At the DFT-r2SCAN level, YRh6As4 [P-6m2] shows a lightness (L*) of 77, a CIE a* of -4, a CIE 1976 b* coordinate of 4 and a CIELAB chroma C* of 5.

According to DFT-r2SCAN, Ag2Sc3La [P4/mmm] has a lightness (L*) of 80, a CIE a* of 1, a CIE 1976 b* coordinate of 2 and a CIELAB chroma C* of 2.

At the DFT-r2SCAN level, YAu4Ga2Al [R-3m] shows a lightness (L*) of 83, a CIE a* of 0.00, a CIE 1976 b* coordinate of 2 and a CIELAB chroma C* of 2.

At the DFT-r2SCAN level, ZnOsTh2 [P2_1/m] shows a lightness (L*) of 79, a CIE a* of 2, a CIE 1976 b* coordinate of 1 and a CIELAB chroma C* of 2.

At the DFT-r2SCAN level, Ga2RhV [Fm-3m] shows a lightness (L*) of 72, a CIE a* of -5, a CIE 1976 b* coordinate of 1 and a CIELAB chroma C* of 5.

At the DFT-r2SCAN level, Al3GaW3Ge2 [C2] shows a lightness (L*) of 72, a CIE a* of 2, a CIE 1976 b* coordinate of 2 and a CIELAB chroma C* of 3.

At the DFT-r2SCAN level, Nb4CS5 [C2/m] shows a lightness (L*) of 75, a CIE a* of -1, a CIE 1976 b* coordinate of 5 and a CIELAB chroma C* of 5.

According to DFT-r2SCAN, Ta3Ge2 [P4/mbm] has a lightness (L*) of 79, a CIE a* of 1, a CIE 1976 b* coordinate of 7 and a CIELAB chroma C* of 7.